Simulation summary

With r²SCAN, we obtain for MgZr2Pt4Zn (R-3m, rhombohedral) a unit cell volume (hexagonal axes) of 406.2 Å³ and a number of formula units Z of 3. Calculations on YCu (Pm-3m, cubic) with PBE yield a unit cell volume of 41.93 Å³ and a number of atoms in the cell of 2. Calculations on Sc2VReC4 (P-6m2) with r²SCAN yield a unit cell volume of 85.68 Å³, a number of atoms in the cell of 8 and a volume per atom of 10.71 Å³. Calculations on Sn3Cd3Se2Te4 (Cm, monoclinic) with r2SCAN+rVV10 yield a unit cell volume of 676.7 Å³, a number of formula units Z of 2 and a volume per atom of 28.20 Å³.